Computed values

## YZnAl (space group P-6m2)
r²SCAN results
volume of the unit cell (Z = 1): 61.65 Å³
volume per atom: 20.55 Å³